According to r²SCAN+rVV10, CaHPO4·2H2O (Cc) has a volume of the unit cell of 475.3 Å³, a number of atoms in the cell of 52 and a volume per atom of 9.140 Å³.
At the GGA-PBEsol level, Fe (No. 225) shows a volume of the unit cell of 39.67 Å³, a number of atoms in the cell of 4 and a volume per atom of 9.918 Å³.
At the r²SCAN+rVV10 level, TiSn2S4 (Pbam) shows a unit-cell volume (Z = 2) of 346.4 Å³.
According to HSEsol, AgCuB2S4 (No. 7) has a conventional cell volume (16 atoms) of 237.6 Å³ and a volume per atom of 14.85 Å³.
According to DFT-LDA, MgSiAs2 (Pna21) has a unit cell volume of 367.9 Å³, a number of formula units Z of 4 and a volume per atom of 23.00 Å³.
At the GGA-PBEsol level, CuAl5 (No. 167) shows a unit-cell volume (hexagonal axes) of 553.9 Å³ and a number of formula units Z of 6.
At the HSE level, GaTiF6 (P-1) shows a unit-cell volume of 108.7 Å³, a number of formula units Z of 1 and a volume per atom of 13.59 Å³.
According to GGA-PBEsol, MnFeCo4Ga2 (No. 123) has a unit cell volume of 89.44 Å³, a number of atoms in the cell of 8 and a volume per atom of 11.18 Å³.
According to PET-OMat-S (machine-learned potential), GaAl2As2Sb (No. 119) has a conventional cell volume of 309.5 Å³ and a number of formula units Z of 2.
At the GGA-PBEsol level, Ba2HfO4 (No. 139) shows a unit cell volume (14 atoms) of 230.8 Å³.
According to PET-OMAD-S (machine-learned potential), CaN2 (No. 139) has a unit cell volume (Z = 2) of 74.11 Å³.
At the r²SCAN level, CdGa5O8 (No. 216) shows a conventional cell volume of 625.0 Å³ and a number of formula units Z of 4.
At the r²SCAN+rVV10 level, LiCuAl2Se4 (No. 7) shows a cell volume of 353.1 Å³ and a number of formula units Z of 2.
At the HSE level, Rb2SO2F4 (No. 139) shows a cell volume V (18 atoms) of 311.1 Å³.
According to r²SCAN, AuHg (No. 194) has a unit-cell volume of 92.45 Å³ and a number of atoms in the cell of 4.
At the r²SCAN level, Li4OCl2 (I4/mmm) shows a unit cell volume of 184.8 Å³ and a number of atoms in the cell of 14.